Calculated properties

Within r2SCAN meta-GGA, a random alloy of Mg0.75Cu0.25WO4 (P2/c) is found to have a heat of formation of -2.43 eV/atom.
Within r2SCAN meta-GGA, Ba3PdAl10O20 (C2/m, monoclinic) is found to have a heat of formation of -3.09 eV/atom.
Within HSE06+D3, Ba2V4Te3O18 (C2/c) is found to have a heat of formation of -2.12 eV/atom.
CoFeSe3 (R3c, rhombohedral) was studied in r2SCAN+rVV10, where its heat of formation equals -0.26 eV/atom.
Ca2Cu2BiSb (P-4m2) (1 + 1 superlattice) was studied in WC (remark: doubtful: it includes the strain energy of another functional's geometry), where its heat of formation equals -0.58 eV/atom.
Within PET-OMAD-S (machine-learned potential), Cu2Hg2In2TeS5 (P1, triclinic) is found to have a heat of formation of -0.35 eV/atom.
Within r2SCAN meta-GGA, Ti2CAs (P63/mmc, hexagonal) is found to have a heat of formation of -1.01 eV/atom.
PmAsO4 (I41/amd, tetragonal) was studied in r2SCAN meta-GGA, where its heat of formation equals -2.59 eV/atom.
NbRu2In (Fm-3m, cubic) was studied in DFT (PBEsol), where its heat of formation equals -0.26 eV/atom.
Within r2SCAN meta-GGA, W2Mo6Cr (P-3m1, trigonal) is found to have a heat of formation of 0.06 eV/atom.
Ba5CrN5 (C2/m, monoclinic) was studied in r2SCAN meta-GGA, where its heat of formation equals -0.93 eV/atom.
Within r2SCAN+rVV10, rosickyite (S) is found to have a heat of formation of 0.00 eV/atom. Experimentally, S (monoclinic, P21/c) has a formation enthalpy of 0.297 kJ/mol (298 K, relative to rhombic sulfur).
Within optPBE-vdW, KAuC2 (P4/mmm, tetragonal) is found to have a heat of formation of 0.04 eV/atom.
Within r2SCAN meta-GGA, CaBiTaO5 (Pbca) is found to have a heat of formation of -2.67 eV/atom.
Zr2Ir3PtSi4 (P-4m2, tetragonal) was studied in r2SCAN meta-GGA, where its heat of formation equals -0.99 eV/atom.
FeGaRh2O6 (P-6m2) was studied in r2SCAN+U, where its heat of formation equals -1.43 eV/atom.
Ti2MnCo5B2 (P4/mbm, tetragonal) was studied in r2SCAN meta-GGA, where its heat of formation equals -0.45 eV/atom.
SrPtSbAs (Cm, monoclinic) was studied in PET-OMAD-S (machine-learned potential), where its heat of formation equals -0.76 eV/atom.
CsSrBi (P4/nmm, tetragonal) was studied in PET-OMat-S (machine-learned potential), where its heat of formation equals -0.70 eV/atom.
SrNiF5 (P21/c, monoclinic) was studied in r2SCAN+U, where its heat of formation equals -2.91 eV/atom.
Within r2SCAN meta-GGA, HfTiRh (P4/mmm) is found to have a heat of formation of -0.62 eV/atom.
K2Li3Br5 (C2/m, monoclinic) was studied in DFT (PBEsol), where its heat of formation equals -1.73 eV/atom.
VCuZn (I4mm, tetragonal) was studied in r2SCAN meta-GGA, where its heat of formation equals -0.06 eV/atom.
Tl5Sb2Br12 (C2/m, monoclinic) was studied in r2SCAN+rVV10, where its heat of formation equals -0.73 eV/atom.